Calculated properties

Crystal & Symmetry & Method & Result \\
\hline
Nb2MoRu4Cu & P4/mmm & r2SCAN meta-GGA & volume of the unit cell 117.5 Å³; number of atoms in the cell 8; volume per atom 14.69 Å³ \\
MgZrCo₄ & F-43m & rVV10 & volume of the unit cell (Z = 4) 325.1 Å³ \\
Li2IrPtCdAl3 & Pmm2 & r2SCAN+rVV10 & volume of the unit cell (Z = 1) 115.5 Å³; volume per atom 14.44 Å³ \\
Tl₂SbBi & F-43m & r2SCAN meta-GGA & volume of the unit cell 2518 Å³; number of formula units Z 16 \\